r2SCAN run on Ag6YCa (space group No. 200) finished: imaginary part of the interband dielectric function at 0.5 eV = 29, imaginary part of the interband dielectric function at 0.75 eV = 4.9, imaginary part of the interband dielectric function at 1 eV = 2.4, imaginary part of the interband dielectric function at 1.25 eV = 14, imaginary part of the interband dielectric function at 1.5 eV = 30, imaginary part of the interband dielectric function at 2 eV = 28
r2SCAN run on Pt3Au2Ga8 (space group Cmmm) finished: imaginary part of the interband dielectric function at 3 eV = 14, imaginary part of the interband dielectric function at 5 eV = 5.9
r2SCAN run on Zn8HfSc2 (space group No. 12) finished: imaginary part of the interband dielectric function at 3 eV = 12, imaginary part of the interband dielectric function at 5 eV = 10
r2SCAN run on Ti2FePt (space group P4/mmm) finished: imaginary part of the interband dielectric function at 0.5 eV = 68, imaginary part of the interband dielectric function at 0.75 eV = 52, imaginary part of the interband dielectric function at 1 eV = 46, imaginary part of the interband dielectric function at 1.25 eV = 28, imaginary part of the interband dielectric function at 1.5 eV = 21, imaginary part of the interband dielectric function at 2 eV = 19
r2SCAN run on AlPd4Sc2La (space group No. 166) finished: imaginary part of the interband dielectric function at 0.5 eV = 73, imaginary part of the interband dielectric function at 0.75 eV = 61, imaginary part of the interband dielectric function at 1 eV = 54, imaginary part of the interband dielectric function at 1.25 eV = 37, imaginary part of the interband dielectric function at 1.5 eV = 25, imaginary part of the interband dielectric function at 2 eV = 9.3
r2SCAN run on Al4CuMg (space group No. 63) finished: imaginary part of the interband dielectric function at 0.5 eV = 108, imaginary part of the interband dielectric function at 0.75 eV = 80, imaginary part of the interband dielectric function at 1 eV = 70, imaginary part of the interband dielectric function at 1.25 eV = 61, imaginary part of the interband dielectric function at 1.5 eV = 46, imaginary part of the interband dielectric function at 2 eV = 36
r2SCAN run on AuNiGe2 (space group No. 164) finished: imaginary part of the interband dielectric function at 3 eV = 14, imaginary part of the interband dielectric function at 5 eV = 7.0
r2SCAN run on NiTeSe2 (space group No. 166) finished: imaginary part of the interband dielectric function at 3 eV = 10, imaginary part of the interband dielectric function at 5 eV = 3.8
r2SCAN run on Al4PdNiSr2 (space group No. 38) finished: imaginary part of the interband dielectric function at 3 eV = 10, imaginary part of the interband dielectric function at 5 eV = 4.6
r2SCAN run on RuNbTa2 (space group No. 123) finished: imaginary part of the interband dielectric function at 0.5 eV = 67, imaginary part of the interband dielectric function at 0.75 eV = 57, imaginary part of the interband dielectric function at 1 eV = 46, imaginary part of the interband dielectric function at 1.25 eV = 40, imaginary part of the interband dielectric function at 1.5 eV = 34, imaginary part of the interband dielectric function at 2 eV = 24
r2SCAN+rVV10 run on ZnC (space group No. 194) finished: imaginary part of the interband dielectric function at 3 eV = 11, imaginary part of the interband dielectric function at 5 eV = 6.3
r2SCAN run on Al8Cu4Tm (space group No. 139) finished: imaginary part of the interband dielectric function at 0.5 eV = 80, imaginary part of the interband dielectric function at 0.75 eV = 78, imaginary part of the interband dielectric function at 1 eV = 56, imaginary part of the interband dielectric function at 1.25 eV = 51, imaginary part of the interband dielectric function at 1.5 eV = 41, imaginary part of the interband dielectric function at 2 eV = 34
r2SCAN run on SnAuV2 (space group No. 139) finished: imaginary part of the interband dielectric function at 0.5 eV = 15, imaginary part of the interband dielectric function at 0.75 eV = 23, imaginary part of the interband dielectric function at 1 eV = 20, imaginary part of the interband dielectric function at 1.25 eV = 16, imaginary part of the interband dielectric function at 1.5 eV = 15, imaginary part of the interband dielectric function at 2 eV = 24
r2SCAN run on Rh2Ba3O7 (space group No. 139) finished: imaginary part of the interband dielectric function at 3 eV = 2.0, imaginary part of the interband dielectric function at 5 eV = 10
r2SCAN run on Au5Ca6P (space group No. 65) finished: imaginary part of the interband dielectric function at 0.5 eV = 71, imaginary part of the interband dielectric function at 0.75 eV = 33, imaginary part of the interband dielectric function at 1 eV = 21, imaginary part of the interband dielectric function at 1.25 eV = 13, imaginary part of the interband dielectric function at 1.5 eV = 16, imaginary part of the interband dielectric function at 2 eV = 9.8
r2SCAN run on ZnFe2V (space group No. 225) finished: imaginary part of the interband dielectric function at 3 eV = 16, imaginary part of the interband dielectric function at 5 eV = 7.6
r2SCAN run on Al5Y4Ca (space group No. 123) finished: imaginary part of the interband dielectric function at 0.5 eV = 24, imaginary part of the interband dielectric function at 0.75 eV = 13, imaginary part of the interband dielectric function at 1 eV = 19, imaginary part of the interband dielectric function at 1.25 eV = 21, imaginary part of the interband dielectric function at 1.5 eV = 36, imaginary part of the interband dielectric function at 2 eV = 29
r2SCAN run on Ag9Mg3Sr (space group No. 12) finished: imaginary part of the interband dielectric function at 3 eV = 2.2, imaginary part of the interband dielectric function at 5 eV = 3.8
r2SCAN run on Ga2ZnAu2 (space group No. 194) finished: imaginary part of the interband dielectric function at 3 eV = 12, imaginary part of the interband dielectric function at 5 eV = 4.5
r2SCAN+rVV10 run on WTa3Te2S6 (space group No. 44) finished: imaginary part of the interband dielectric function at 0.5 eV = 13, imaginary part of the interband dielectric function at 0.75 eV = 8.6, imaginary part of the interband dielectric function at 1 eV = 9.1, imaginary part of the interband dielectric function at 1.25 eV = 7.5, imaginary part of the interband dielectric function at 1.5 eV = 3.2, imaginary part of the interband dielectric function at 2 eV = 3.5
r2SCAN run on Cu3PdY2Ge4 (space group No. 115) finished: imaginary part of the interband dielectric function at 0.5 eV = 62, imaginary part of the interband dielectric function at 0.75 eV = 48, imaginary part of the interband dielectric function at 1 eV = 30, imaginary part of the interband dielectric function at 1.25 eV = 23, imaginary part of the interband dielectric function at 1.5 eV = 18, imaginary part of the interband dielectric function at 2 eV = 16
r2SCAN run on Ni3Sr2Si2 (space group No. 51) finished: imaginary part of the interband dielectric function at 3 eV = 7.1, imaginary part of the interband dielectric function at 5 eV = 5.4
r2SCAN run on PdEuTeO6 (space group No. 149) finished: imaginary part of the interband dielectric function at 3 eV = 2.4, imaginary part of the interband dielectric function at 5 eV = 4.9
r2SCAN run on Ca2Rh4GeAs3 (space group P-4m2) finished: imaginary part of the interband dielectric function at 3 eV = 7.0, imaginary part of the interband dielectric function at 5 eV = 6.1
r2SCAN run on Zn6PtIrBa2 (space group No. 225) finished: imaginary part of the interband dielectric function at 3 eV = 14, imaginary part of the interband dielectric function at 5 eV = 7.4
r2SCAN+rVV10 run on La5Bi4As (space group I4/mmm) finished: imaginary part of the interband dielectric function at 3 eV = 11, imaginary part of the interband dielectric function at 5 eV = 10
r2SCAN run on Ir5RuV4 (space group No. 123) finished: imaginary part of the interband dielectric function at 0.5 eV = 96, imaginary part of the interband dielectric function at 0.75 eV = 56, imaginary part of the interband dielectric function at 1 eV = 42, imaginary part of the interband dielectric function at 1.25 eV = 39, imaginary part of the interband dielectric function at 1.5 eV = 36, imaginary part of the interband dielectric function at 2 eV = 33
r2SCAN run on Ag4Sc3Ca (space group No. 123) finished: imaginary part of the interband dielectric function at 3 eV = 6.1, imaginary part of the interband dielectric function at 5 eV = 5.9
r2SCAN run on PtPd2Fe (space group No. 123) finished: imaginary part of the interband dielectric function at 0.5 eV = 49, imaginary part of the interband dielectric function at 0.75 eV = 44, imaginary part of the interband dielectric function at 1 eV = 46, imaginary part of the interband dielectric function at 1.25 eV = 36, imaginary part of the interband dielectric function at 1.5 eV = 34, imaginary part of the interband dielectric function at 2 eV = 24
r2SCAN run on IrRhZrMg (space group No. 216) finished: imaginary part of the interband dielectric function at 0.5 eV = 108, imaginary part of the interband dielectric function at 0.75 eV = 77, imaginary part of the interband dielectric function at 1 eV = 59, imaginary part of the interband dielectric function at 1.25 eV = 39, imaginary part of the interband dielectric function at 1.5 eV = 24, imaginary part of the interband dielectric function at 2 eV = 14
r2SCAN run on ZrNiB4 (space group Pbam) finished: imaginary part of the interband dielectric function at 3 eV = 12, imaginary part of the interband dielectric function at 5 eV = 10
r2SCAN run on Ta4ScS8 (space group No. 194) finished: imaginary part of the interband dielectric function at 0.5 eV = 3.2, imaginary part of the interband dielectric function at 0.75 eV = 1.8, imaginary part of the interband dielectric function at 1 eV = 1.4, imaginary part of the interband dielectric function at 1.25 eV = 1.6, imaginary part of the interband dielectric function at 1.5 eV = 2.8, imaginary part of the interband dielectric function at 2 eV = 9.0